DFT results

Within r²SCAN, SrNi2P2 in P4/nmm is found to have a Sr 4d PDOS at E_F (states/eV/Sr atom) of 0.36, a Ni 3d PDOS at E_F (states/eV/Ni atom) of 0.83 and a P 3p PDOS at E_F (states/eV/P atom) of 0.45.

Within r2SCAN+rVV10, Ba3AgIn in Cmcm is found to have an E_exfol of 39.3 meV Å⁻², a per-atom exfoliation energy of 139 meV/atom, a density of states D(E_F) of the free-standing layer of 0.73 per eV per atom, a monolayer work function of 2.59 eV and a layer thickness between outermost atomic planes of 7.96 Å.

Y4SiAs2S in P2/m was studied in r²SCAN, where its lightness in the CIE L*a*b* color space equals 65, its CIELAB a* (+ red, − green) equals 0.00, its color parameter b* equals 1 and its C* equals 1.

C14H12CdN8S2 in C2/c was studied in r2SCAN+rVV10, where its pressure derivative of the band gap equals -3.8 meV/GPa, its calculated ∂E_g/∂(ln V) equals 0.06 eV, its calculated rate of change of the minimum vertical gap with the natural logarithm of volume equals 0.10 eV and its bulk modulus B equals 16.2 GPa.

C7H7Cl2CuNO in P-1 was studied in r2SCAN+rVV10, where its mean N Bader volume equals 12.6 Å³, its mean H Bader volume equals 5.6 Å³, its mean Cu Bader volume equals 11.9 Å³, its mean C Bader volume equals 9.6 Å³, its mean O Bader volume equals 15.2 Å³ and its mean Cl Bader volume equals 30.0 Å³.

KPb2PuBr8 in P2/m was studied in r2SCAN+rVV10, where its magnetization M equals 0.4 μB/atom.

Within r2SCAN+rVV10, P42/mnm TaO2 (100) on R-3 ZnTiO3 (0001) (remark: this method failed a lab check: work of separation) is found to have a W_sep of 0.808 J/m^2.

C28H20Cl6FeN4 in P-1 was studied in r2SCAN+rVV10, where its C24 equals 1.0 GPa, its C25 equals 1.4 GPa, its C26 equals 1.3 GPa, its C34 equals 4.2 GPa, its C35 equals 0.4 GPa and its C36 equals -0.3 GPa.

Within r2SCAN+rVV10, C12H16FeN2O8 in C2/m is found to have a main component V_zz of the EFG tensor at N of -7.16 ×10²¹ V/m², an asymmetry parameter η of the N EFG tensor of 0.16, a N NQCC (absolute value) of 3.54 MHz, a highest N NQR frequency of 2.80 MHz, a main component V_zz of the EFG tensor at Fe of 18.8 ×10²¹ V/m² and an asymmetry parameter η of the Fe EFG tensor of 0.37.

La2Pd8As in Amm2 was studied in r²SCAN, where its ⟨q_Bader⟩(La) equals 1.69 e, its ⟨q_Bader⟩(Pd) equals -0.40 e and its ⟨q_Bader⟩(As) equals -0.16 e.

RbCuF6 in R-3 was studied in PET-MAD-S 1.6+D3(BJ) (machine-learned potential), where its elastic tensor component C11 equals 33.51 GPa, its elastic tensor component C12 equals 15.02 GPa, its elastic tensor component C13 equals 10.60 GPa, its elastic tensor component C33 equals 42.43 GPa and its elastic tensor component C44 equals -3.28 GPa.

CS2 (carbon disulfide) in Cmce was studied in HSE06+BSE, where its binding energy E_bind of the lowest momentum-direct exciton equals 2.996 eV and its E_X (lowest bright state) equals 3.355 eV.

Tl3PbI5 in P212121 was studied in r2SCAN+rVV10, where its per-atom electron population of the occupied Tl(6s) states equals 1.9, its occupied Tl 6s band center relative to the valence band maximum equals -3.89 eV, its per-atom electron population of the occupied Tl(6p) states equals 1.0, its per-atom electron population of the occupied Pb(6s) states equals 2.0, its occupied Pb 6s band center relative to the valence band maximum equals -7.04 eV and its per-atom electron population of the occupied Pb(6p) states equals 1.5.

An In substitutional on Hf neighboring a N substitutional on O in baddeleyite-type hafnium oxide was studied in HSE06 (remark: shallow levels aren't counted), where its maximum stable charge equals 4 e and its most negative stable charge state equals -2 e.

Within r2SCAN+rVV10, Zn(C2H3O2)2·2H2O in C2/c is found to have a theoretical density of 2.02 g/cm³, an E_hull (compound itself excluded from the hull) of 68 meV/atom and an E_coh of 4.33 eV per atom.

Within strained cells' levels (r2SCAN, without spin-orbit coupling), B3 aluminum arsenide is found to have a conduction-band deformation potential of 2.4 eV.